Q: What does HSE06@PBE give for rocksalt NaH?
A: The calculated largest energy gap near the Fermi level is 4.867 eV and the calculated energy gap between occupied and unoccupied states is 4.867 eV.

Task: estimate the r²SCAN50 result for a neutral missing O atom (VO) in CaLa₂O₄ (Fd3̄m, #227) (calculated in a cell of 28 atoms).
Answer: calculated largest energy gap near the Fermi level 4.642 eV and calculated energy gap between occupied and unoccupied states 3.246 eV

Q: What does HSE give for S-site As (AsS) in ordered Cd₀.₅Hg₀.₅S₀.₂₅Se₀.₇₅ (P3m1, #156) (on 1 of 4 sublattice sites)?
A: The calculated largest energy gap near the Fermi level is 0.493 eV and the calculated energy gap between occupied and unoccupied states is 0.000 eV.

Q: What does PBEsol+D3 give for Al4PAsSb2 (Pmm2)?
A: The calculated largest energy gap near the Fermi level is 0.582 eV and the calculated energy gap between occupied and unoccupied states is 0.582 eV.

Task: estimate the GGA-PBEsol result for Cd-site Ga (GaCd) (site 3 of 4) in ordered Cd₀.₅Zn₀.₅Se₀.₈₇₅Te₀.₁₂₅ (P3m1, #156) (on 1 of 12 sublattice sites).
Answer: calculated largest energy gap near the Fermi level 0.441 eV and calculated energy gap between occupied and unoccupied states 0.000 eV

Q: What does HSE give for La₃BiO₆ (R3̄, #148)?
A: The calculated largest energy gap near the Fermi level is 3.852 eV and the calculated energy gap between occupied and unoccupied states is 3.852 eV.

Q: What does vdW-DF2 give for a neutral missing Tl atom (VTl) (site 2 of 2) in RbTlBr₃ (R3̄, #148) (calculated in a cell of 40 atoms) (remark: doubtful: the result may have an error that comes from the set-up or the analysis)?
A: The calculated largest energy gap near the Fermi level is 0.722 eV.

Q: What does LC-ωPBE give for In-site Pb (PbIn) in ordered AgIn₀.₅Al₀.₅Te₂ (I4̄, #82) (on 1 of 5 sublattice sites) (remark: doubtful)?
A: The calculated largest energy gap near the Fermi level is 4.418 eV and the calculated energy gap between occupied and unoccupied states is 4.418 eV.

Task: estimate the TASK result for a neutral missing O atom (VO) (site 5 of 6) in BaLaZnNbO₆ (P1, #1) (calculated in a cell of 40 atoms).
Answer: calculated largest energy gap near the Fermi level 2.242 eV and calculated energy gap between occupied and unoccupied states 2.242 eV

Q: What does PBEsol+D3(BJ) give for a neutral missing Cd atom (VCd) (site 1 of 2) in ordered Mg₀.₂Cd₀.₄Zn₀.₄Se (R3m, #160) (calculated in a cell of 40 atoms)?
A: The calculated largest energy gap near the Fermi level is 0.917 eV and the calculated energy gap between occupied and unoccupied states is 0.000 eV.

Task: estimate the PBE0 result for HfI₄ (P2/c, #13).
Answer: calculated largest energy gap near the Fermi level 3.849 eV and calculated energy gap between occupied and unoccupied states 3.849 eV

Q: What does HSE give for K substituting for Sr in tetragonal SrHfO3 (I4/mcm) (1 in 6)?
A: The calculated largest energy gap near the Fermi level is 5.377 eV, the calculated energy gap between occupied and unoccupied states is 0.000 eV, the net spin magnetisation per cell is 1 μB and the maximum local spin moment is 0.110 μB.
As measured, undoped SrHfO3 (cubic perovskite, Pm-3m) has a band gap of 6.1 eV.

Task: estimate the HSE result for a neutral missing O atom (VO) (next to 2 Ti) in SrMg₂Ti₂O₇ (Imm2, #44) (calculated in a cell of 24 atoms).
Answer: calculated largest energy gap near the Fermi level 2.283 eV and calculated energy gap between occupied and unoccupied states 1.105 eV

Q: What does HSE give for C-site B (BC) (2-fold site) in K₃CuC₄N₄ (R3c, #161) (on 1 of 8 sublattice sites)?
A: The calculated largest energy gap near the Fermi level is 3.425 eV, the calculated energy gap between occupied and unoccupied states is 2.010 eV, the net spin magnetisation per cell is 1 μB and the maximum local spin moment is 0.229 μB.

Task: estimate the vdW-DF-cx result for Sb substituting for Se (next to 1 Cu and 1 Nb) in KCu2NbSe4 (Pm) (1 in 16) (remark: doubtful).
Answer: calculated largest energy gap near the Fermi level 0.988 eV

Task: estimate the LDA result for a neutral O interstitial in C (Fd-3m) (54-atom cell).
Answer: calculated largest energy gap near the Fermi level 3.997 eV and calculated energy gap between occupied and unoccupied states 3.997 eV
Experiment gives undoped C (diamond, Fd-3m) a band gap of 5.4 eV (300 K).

Task: estimate the HSEsol result for V₅O₁₂ (P1, #1) (remark: doubtful).
Answer: calculated largest energy gap near the Fermi level 1.919 eV

Task: estimate the HSE result for Nb-site Re (ReNb) in Mg₃Nb₆O₁₁ (P3̄m1, #164) (on 1 of 12 sublattice sites).
Answer: calculated largest energy gap near the Fermi level 0.964 eV and calculated energy gap between occupied and unoccupied states 0.964 eV

Q: What does PBEsol0 give for BeZnSeTe (Pmm2)?
A: The calculated largest energy gap near the Fermi level is 2.847 eV and the calculated energy gap between occupied and unoccupied states is 2.847 eV.

Q: What does HSE give for Si-site Ir (IrSi) in reidite (ZrSiO₄) (I4₁/a, #88) (doped with 25% iridium) (remark: doubtful)?
A: The calculated largest energy gap near the Fermi level is 1.756 eV.
In experiments on undoped ZrSiO4 (phase not stated), the band gap is 6.5 eV (approximate).

Task: estimate the HSE result for S-site Se (SeS) (site 2 of 3) in Sr₂Hf₃S₈ (C2/m, #12) (on 1 of 16 sublattice sites).
Answer: calculated largest energy gap near the Fermi level 2.526 eV and calculated energy gap between occupied and unoccupied states 2.526 eV

Task: estimate the evGW0@r²SCAN result for O-site Cl (ClO) (site 8 of 9) in Al₂O₃ (Pm, #6) (on 1 of 18 sublattice sites).
Answer: calculated largest energy gap near the Fermi level 3.713 eV and calculated energy gap between occupied and unoccupied states 2.835 eV
As measured, undoped Al2O3 (phase not stated) has a band gap of 9.0 eV (bulk).

Q: What does HSE give for ordered AlP₀.₂₅As₀.₇₅ (P3m1, #156)?
A: The calculated largest energy gap near the Fermi level is 2.363 eV and the calculated energy gap between occupied and unoccupied states is 2.363 eV.

Q: What does DD-RSH-CAM give for a neutral O interstitial (Oᵢ) in Ag₅InF₈ (I4̄, #82) (calculated in a cell of 28 atoms)?
A: The calculated largest energy gap near the Fermi level is 3.364 eV, the calculated energy gap between occupied and unoccupied states is 3.364 eV, the net spin magnetisation per cell is 2 μB and the maximum local spin moment is 1.270 μB.